Q: What does PBE+U+D3(BJ) give for orthorhombic Hf3TiO8 (Immm, no. 71)?
A: The cell volume (24 atoms) is 291.7 Å³ and the volume per atom is 12.15 Å³.

Q: What does r2SCAN+D3(BJ)-ATM give for cubic calcium stannate?
A: The unit-cell volume (5 atoms) is 64.38 Å³.